Calculated properties

[hybrid DFT (HSE06)] Hf₂FeCu (P4/mmm, #123): lowest optical phonon frequency at Γ (imaginary shown as negative) = 89.46 cm^-1
[SevenNet-l3i5 (machine-learned potential)] NbPtAl2 (P4/mmm), +1.5% uniaxial strain along [001]: lowest optical phonon frequency at Γ (imaginary shown as negative) = 96.33 cm^-1
[DFT (r2SCAN)] T′-La2CuO4 (I4/mmm), +1% biaxial strain in the (110) plane: lowest optical phonon frequency at Γ (imaginary shown as negative) = 118.9 cm^-1
[rev-vdW-DF2] COSe (R3m, #160): lowest optical phonon frequency at Γ (imaginary shown as negative) = 85.35 cm^-1
[r2SCAN+D3(BJ)] Mg₃S₂Se (Immm, #71): lowest optical phonon frequency at Γ (imaginary shown as negative) = 130.2 cm^-1, orientationally averaged electronic relative permittivity εr,∞ = 5.184, direction-averaged n(0) = 2.277
[MACE-MPA-0 (machine-learned potential)] η-AuSn₄ (Ccce, #68), (001)-plane biaxial strain: +1.6%: lowest optical phonon frequency at Γ (imaginary shown as negative) = 18.78 cm^-1
[PET-MAD-S 1.6 (machine-learned potential)] Pd₂CuAl₄ (P4/mmm, #123): lowest optical phonon frequency at Γ (imaginary shown as negative) = 102.2 cm^-1
[hybrid DFT (HSE06)] KGdTe₂ (R3̄m, #166), uniaxially strained by +1.6% along [0001]: lowest optical phonon frequency at Γ (imaginary shown as negative) = 81.00 cm^-1
[PET-OMat-S (machine-learned potential)] MgCd2Zn2Te5 (Imm2): lowest optical phonon frequency at Γ (imaginary shown as negative) = 31.15 cm^-1, average lattice thermal conductivity at 300 K = 4.412 W/(m·K), average κL at 300 K (isotopically pure) = 4.502 W/(m·K)
[DFT (PBEsol)] alpha-AgGaO₂, uniaxially strained by -1% along [112̄0]: lowest optical phonon frequency at Γ (imaginary shown as negative) = 83.21 cm^-1
[DFT (r2SCAN)] Li₂SnF₆ (P3̄1m, #162), fixed Li₂PbF₆ cell: lowest optical phonon frequency at Γ (imaginary shown as negative) = 164.1 cm^-1, orientationally averaged electronic relative permittivity εr,∞ = 2.136, direction-averaged n(0) = 1.461, Δn (ne − no) = 0.007
[PET-OMat-S+D3(BJ) (machine-learned potential)] Cs₂NaInClF₅ (I4mm, #107): lowest optical phonon frequency at Γ (imaginary shown as negative) = 27.68 cm^-1
[EAM (force field)] CuAl₅ (C2/m, #12): lowest optical phonon frequency at Γ (imaginary shown as negative) = 119.6 cm^-1
[DFT (PBEsol)] Sc₂CS (R3m, #160): lowest optical phonon frequency at Γ (imaginary shown as negative) = 213.3 cm^-1
[MACE-MPA-0 (machine-learned potential)] Sc₂GaAlN₄ (P4mm, #99): lowest optical phonon frequency at Γ (imaginary shown as negative) = -171.1 cm^-1
[DFT (r2SCAN)] Cd₃Hg₂S₅ (I4̄m2, #119): lowest optical phonon frequency at Γ (imaginary shown as negative) = 20.92 cm^-1
[DFT (PBEsol)] MgTiN₂ (Pmmn, #59): lowest optical phonon frequency at Γ (imaginary shown as negative) = -178.5 cm^-1
[MACE-MPA-0 (machine-learned potential)] Pb₃CdSe₃Te (R3m, #160): lowest optical phonon frequency at Γ (imaginary shown as negative) = 34.09 cm^-1
[SevenNet-l3i5 (machine-learned potential)] Co₄Rh (I4/m, #87), under biaxial strain of +2% in the (001) plane, other dimensions fixed: lowest optical phonon frequency at Γ (imaginary shown as negative) = 133.9 cm^-1
[DFT (r2SCAN)] Hg₄Se₃Te (R3̄m, #166): lowest optical phonon frequency at Γ (imaginary shown as negative) = -62.44 cm^-1
[DFT (r2SCAN)] Nb₆Pt₃CuNi₂ (C2/m, #12): lowest optical phonon frequency at Γ (imaginary shown as negative) = 86.25 cm^-1
[DFT (PBEsol)] Pt7Ni2 (P-31m), at 7.5 GPa: lowest optical phonon frequency at Γ (imaginary shown as negative) = 71.24 cm^-1
[DFT (r2SCAN)] YVOSe₂ (C2/m, #12), at 10 gigapascals: lowest optical phonon frequency at Γ (imaginary shown as negative) = 93.26 cm^-1
[DFT (PBEsol)] Ag2TeS3 (Cc): lowest optical phonon frequency at Γ (imaginary shown as negative) = 35.93 cm^-1
[MACE-MPA-0 (machine-learned potential)] HfNiCuAl (F4̄3m, #216): lowest optical phonon frequency at Γ (imaginary shown as negative) = 122.2 cm^-1
[PET-OMat-S (machine-learned potential)] Ca₄ZnAl (P4/mmm, #123): lowest optical phonon frequency at Γ (imaginary shown as negative) = 59.77 cm^-1
[DFT (PBEsol)] Ag₂HgSiSe₃Te (Cm, #8): lowest optical phonon frequency at Γ (imaginary shown as negative) = 15.64 cm^-1
[DFT (PBEsol)] MgZnS₂ (R3m, #160): lowest optical phonon frequency at Γ (imaginary shown as negative) = 73.85 cm^-1, average lattice thermal conductivity at 300 K = 15.24 W/(m·K), κL (⊥ c, 300 K) = 16.46 W/(m·K), lattice thermal conductivity κL along c at 300 K = 12.81 W/(m·K), average κL at 300 K (isotopically pure) = 15.86 W/(m·K)
[PET-OMat-S (machine-learned potential)] LaYO₂Te (I4mm, #107): lowest optical phonon frequency at Γ (imaginary shown as negative) = 62.03 cm^-1
[optB86b-vdW] Sb₂S₂Te (R3̄m, #166): lowest optical phonon frequency at Γ (imaginary shown as negative) = 52.25 cm^-1
[hybrid DFT (HSE06)] SrCdBiF (P4/nmm, #129), uniaxially strained by +2% along [110]: lowest optical phonon frequency at Γ (imaginary shown as negative) = 45.82 cm^-1
[rVV10] C₂Cl₁₆Si₆ (P1̄, #2), at 3 gigapascals: lowest optical phonon frequency at Γ (imaginary shown as negative) = 38.52 cm^-1